At the HISS level, MnSe₄V (P2/m) shows a net moment of 4.20 μB/formula unit. According to r²SCAN, CoMg₅ (C2/m) has a net moment of 0.00 μB/formula unit. At the r²SCAN level, Mn₃P₂Sr (C2/m) shows a net moment of 0.00 μB/formula unit. At the r²SCAN level, Al₄Nb (P4/nmm) shows a net moment of 0.00 μB/formula unit. At the PBE0 level, rutile MnF2 (P42/mnm) (remark: in its own antiferromagnetic order) shows a net moment of 0.00 μB/formula unit. At the r2SCAN+rVV10 level, TlReO4 (P-1) shows a net moment of 0.00 μB/formula unit. According to HSE, CoNb₄PtW₂ (R3̄m) (remark: another spin order may be lower) has a net moment of 0.82 μB/formula unit. At the r2SCAN+rVV10 level, Co4Al3Si (Im-3m) (remark: other calculations of this phase find no net moment) shows a net moment of 1.69 μB/formula unit. According to r²SCAN, Cu₁₃Li₃ (Amm2) has a net moment of 0.00 μB/formula unit. According to r2SCAN+U, CrCu₂GaO₄ (P3̄m1) has a net moment of 0.00 μB/formula unit. At the r²SCAN level, Cu₃Sc (I4/mmm) shows a net moment of 0.00 μB/formula unit. At the r2SCAN+rVV10 level, TaNbS4 (Pm) shows a net moment of 0.00 μB/formula unit. According to r2SCAN+rVV10, Au₂Pt (P3̄m1) has a net moment of 0.00 μB/formula unit. According to GGA-PBEsol, GeMo₂Ni₃ (P6₃/mmc) has a net moment of 0.00 μB/formula unit. At the r²SCAN level, NaZn2InS4 (R-3m) shows a net moment of 0.00 μB/formula unit. At the HSE level, wurtzite MnTe (P6₃mc) shows a net moment of 0.00 μB/formula unit. According to r2SCANh, Ba₂BiO₆Y (C2/m) has a net moment of 0.00 μB/formula unit. At the r2SCAN+U level, NiO₉P₂VZn (Pnma) shows a net moment of 0.00 μB/formula unit. According to r²SCAN, F₄MoO₂Rb₂ (Ama2) has a net moment of 0.00 μB/formula unit. At the r²SCAN level, Ga₂GdIr₂ (I4/mmm) (remark: another spin order may be lower) shows a net moment of 7.24 μB/formula unit. According to GGA-PBEsol, Be₂Li₂O₃ (C2/m) has a net moment of 0.00 μB/formula unit. At the r2SCAN+rVV10 level, Na4Pd9Pb3 (Pm-3m) shows a net moment of 0.00 μB/formula unit. According to r²SCAN, Fe2NiRh9 (P4/mmm) has a net moment of 0.00 μB/formula unit. At the SCAN level, FeTe2 (P63/mmc) (remark: another spin order may be lower) shows a net moment of 2.14 μB/formula unit. At the r²SCAN level, GdBiCr2O6 (Pmn21) (remark: the magnetic order is undecided) shows a net moment of 0.00 μB/formula unit. According to r²SCAN, Al₇C₃N₃ (P6₃mc) has a net moment of 0.00 μB/formula unit. At the r²SCAN level, As₄Fe₃Mn (Pm) shows a net moment of 1.01 μB/formula unit. According to HSE06+D3, FeReF7 (C2/c) has a net moment of 0.00 μB/formula unit. According to r²SCAN, NaCdOF (P4/nmm) has a net moment of 0.00 μB/formula unit. At the r2SCAN+rVV10 level, Cs₂NaSe₄Ta (Fddd) shows a net moment of 0.00 μB/formula unit. According to r2SCAN+rVV10, Mo3VTe8 (Pmm2) (remark: another spin order may be lower) has a net moment of 0.90 μB/formula unit. According to r2SCANh, AsCd₈Ga₈P₇S₈ (P1) has a net moment of 0.00 μB/formula unit.